r2SCAN meta-GGA predicts that CsSmO₂ (P6₃/mmc, hexagonal) has a quadrupole coupling size (O) of 0.222 MHz and a highest NQR line (O) of 0.067 MHz.
r2SCAN+rVV10 predicts that the (101) surface of ZnSnBi2 (I-42d) (ending in half a plane of Bi over Zn) has a work function of 4.33 eV.
r2SCAN+rVV10 predicts that C₁₄H₂₀CuN₄O₁₂Zn (P-1, triclinic) has an elastic constant (C44) of 6.0 GPa, an elastic constant (C55) of 6.8 GPa, an elastic constant (C66) of 5.4 GPa, an elastic constant (C14) of -1.9 GPa, an elastic constant (C15) of 1.7 GPa and an elastic constant (C16) of 0.8 GPa.
HSE06 hybrid DFT gives Na₅Ce₃O₈ (R-3m, rhombohedral) a theoretical band gap of 0.33 eV.
GGA-PBEsol gives Pt2Si (I4/mmm) a density of states within about 0.4 eV of the Fermi level of 0.266 states/eV per atom, a shear modulus (Hill average) of 79.07 GPa, a Young's modulus (Hill average) of 212.9 GPa, an elastic constant C11 of 328.9 GPa, an elastic constant C12 of 223.5 GPa and an elastic constant C13 of 177.4 GPa.
r2SCAN meta-GGA predicts that a dilute solid solution of aluminum in Zr₅Pb₃S (P6₃/mcm, hexagonal) (remark: it replaces Pb; with a chemical potential of -1.05 eV for the replaced atom) has a heat of solution from its element of -1.30 eV.
r2SCAN shifted to the HSE06 gap predicts that Cu2HgSiTeS3 (Cm) has a refractive index at 589 nm (along b) of 3.09, a refractive index at 589 nm (perpendicular to the ab plane) of 3.11 and a refractive index at 589 nm (along a) of 3.32.
r2SCAN meta-GGA predicts that MoCr₂Ga (P4₂/mmc, tetragonal) has an absorption of a small sphere in water (400 to 700 nm) of 11 μm²/μm³ and an absorption of a small sphere in water (700 to 1350 nm) of 4.4 μm²/μm³.
r2SCAN meta-GGA predicts that NiRuIr₆ (P4/mmm, tetragonal) has a quadrupole coupling size (Ru) of 9.18 MHz and a highest NQR line (Ru) of 2.75 MHz.
rVV10 gives Ti2S2SeTe (P3m1) (on the lattice of Hf2S2SeTe) a lowest optical phonon at the zone centre (negative if imaginary) of -101.2 cm⁻¹.
r2SCAN meta-GGA gives Zn2PdO4 (Imma) an energy above hull of 19 meV/atom, a cohesive energy of 3.79 eV/atom and a density of 6.50 g/cm³.
HSE06 hybrid DFT predicts that RaHfF₆ (R-3m, rhombohedral) has a theoretical least direct gap of 9.18 eV, a theoretical band gap with spin-orbit coupling of 9.18 eV and a theoretical least direct gap with spin-orbit coupling of 9.18 eV.
r2SCAN+rVV10 predicts that CsLuPo₂ (R-3m, rhombohedral) has an energy above hull of 0.0 meV/atom, a cohesive energy of 3.86 eV/atom, a density of 7.52 g/cm³ and a formation energy with spin-orbit coupling of -1.192 eV/atom.
r2SCAN meta-GGA gives Tm6ReO12 (R-3) a mean Bader basin volume (Tm) of 12.2 Å³, a mean Bader basin volume (Re) of 9.7 Å³ and a mean Bader basin volume (O) of 13.3 Å³.
r2SCAN meta-GGA predicts that the (100) surface of CuAuAl4 (P4/mmm) (ending in CuAl2 over AuAl2) has a work function of 4.52 eV.
r2SCAN+SOC predicts that C10H17NO6 (P21) has a valence spin splitting of 0.00 meV and a conduction spin splitting of 0.00 meV.
GGA-PBEsol gives HfVC (Fmmm, orthorhombic) a lowest optical phonon at the zone centre (negative if imaginary) of 78.51 cm⁻¹, an electron-phonon coupling constant λ of 0.625 and an electrons' mean free path at 300 K of 2.950 nm.
r2SCAN meta-GGA predicts that LaRh₂Al₅ (Immm, orthorhombic) has a nearest neighbours (Rh–Al) of 2.35 Å and a nearest neighbours (La–Rh) of 3.30 Å.
HSE06 hybrid DFT gives C13H13CuKN2O3S (P-1) a theoretical band gap of 3.06 eV.
r2SCAN meta-GGA gives LaTaO₄ (C2/c, monoclinic) a theoretical least direct gap slope with log volume of 1.11 eV and a hydrostatic bulk modulus of 133 GPa.
GGA-PBEsol gives a Pb-for-Sc substitution (site 2 of 2) in Sc₂InAlN₄ (P4mm, tetragonal) (1 in 8) (remark: doubtful) a net spin moment of the cell of 0.355 μB and a largest spin moment on one atom of 0.066 μB.
r2SCAN+U predicts that Mg₆Ti₂O₉ (C2/m, monoclinic) has a density of 3.83 g/cm³ and an energy above competing phases of 49 meV/atom.
r2SCAN meta-GGA gives NiPdZn₂ (Fm-3m, cubic) an interband ε2 (3 eV) of 8.5 and an interband ε2 (5 eV) of 6.0.
HSE06 hybrid DFT gives a defect pair of a Ti-for-Hf substitution and a C-for-O substitution in monoclinic HfO₂ (P2₁/c, monoclinic) a metastable transition level above valence band (+2/+1) of 3.29 eV, a metastable transition level below conduction band (+2/+1) of 2.39 eV, a metastable transition level above valence band (+1/0) of 3.23 eV, a metastable transition level below conduction band (+1/0) of 2.46 eV, a metastable transition level above valence band (0/-1) of 3.24 eV and a metastable transition level below conduction band (0/-1) of 2.44 eV.